First-principles data

r2SCAN gives La<sub>3</sub>AuGe<sub>3</sub> (space group Imm2, no. 44) a magnetic moment of 0.0 μB per atom.

r2SCAN+rVV10 predicts that NaLi<sub>3</sub>Sr<sub>2</sub>S<sub>4</sub> (space group P3m1, no. 156) has a magnetic moment of 0.0 μB per atom.

r2SCAN+U gives Mg<sub>2</sub>InMoO<sub>6</sub> (space group P1, no. 1) a magnetic moment of 0.1 μB per atom.

optB86b-vdW gives LiAlNb<sub>2</sub>TeSe<sub>3</sub>Cl<sub>3</sub> (space group R3, no. 146) a magnetic moment of 0.0 μB per atom.

BLYP predicts that spinel cadmium chromite (remark: in its own antiferromagnetic order) has a magnetic moment of 0.0 μB per atom.

r2SCAN predicts that Nb<sub>6</sub>WBi (space group I4/mmm, no. 139) has a magnetic moment of 0.0 μB per atom.

rev-vdW-DF2 predicts that YSnF<sub>7</sub> (space group P2<sub>1</sub>, no. 4) has a magnetic moment of 0.0 μB per atom.

r2SCAN predicts that magnesium metaborate (space group Fdd2, no. 43) has a magnetic moment of 0.0 μB per atom.

r2SCAN+rVV10 gives CsCu2VTe4 (space group Ama2) a magnetic moment of 0.0 μB per atom.

r2SCAN predicts that CePd2Sn4 (space group Cmcm) has a magnetic moment of 0.2 μB per atom.

r2SCAN+U predicts that K<sub>2</sub>CrSnF<sub>6</sub> (space group C2/m, no. 12) has a magnetic moment of 0.0 μB per atom.

r2SCAN gives KSeF₆ (space group R-3m) a magnetic moment of 0.0 μB per atom.